Calculated properties

formula, space group, system, theory, remark, result
2H-SnS2, P-3m1, Ga on Sn's site, r2SCAN+rVV10 with HSE06 band edges, -, charge-state transition level (0/-) referenced to the VBM 0.79 eV; charge-state transition level (0/-) under the CBM 1.52 eV
wurtzite CdSe, "P6₃mc, #186", H interstitial defect (Hᵢ), r2SCAN+rVV10 with HSE06 band edges, further charges may be stable, charge-state transition level (+/-) referenced to the VBM 1.53 eV; charge-state transition level (+/-) under the CBM 0.05 eV
Si₂N₂O, "Cmc2₁, #36", C–vacancy complex (C_N–V_O), HSE06 hybrid DFT, -, charge-state transition level (-/2-) referenced to the VBM 6.42 eV; charge-state transition level (-/2-) under the CBM 0.19 eV
SrSc₂O₄, "Pnma, #62", "F at the O position (F_O), site 4c at 0.38 0.25 0.52", r2SCAN with HSE06 band edges, further charges may be stable, charge-state transition level (+/0) referenced to the VBM 5.04 eV; charge-state transition level (+/0) under the CBM 0.11 eV
SrVO₂(SeO₃)F, "Pbca, #61", Mo at the vanadium position (Mo_V), r2SCAN with HSE06 band edges, -, charge-state transition level (+/0) referenced to the VBM 2.89 eV; charge-state transition level (+/0) under the CBM 1.60 eV
CuAu-ordered CuAlS₂, -, H interstitial defect (Hᵢ), HSE06 hybrid DFT, -, charge-state transition level (+/-) referenced to the VBM 1.10 eV; charge-state transition level (+/-) under the CBM 1.66 eV
InGaZnO₄, "P2/m, #10", "Sn–vacancy complex (Sn_In–V_Zn), an ordered alloy", r2SCAN meta-GGA, the host may rearrange around Sn_In–v_Zn(+1); Sn_In–v_Zn can rearrange into a lower defect, charge-state transition level (+/-) referenced to the VBM 0.04 eV
Ruddlesden-Popper Rb₂CdCl₄, -, Li at the Cd position (Li_Cd), r2SCAN+rVV10 with HSE06 band edges, further charges may be stable, charge-state transition level (0/-) referenced to the VBM 1.72 eV; charge-state transition level (0/-) under the CBM 2.86 eV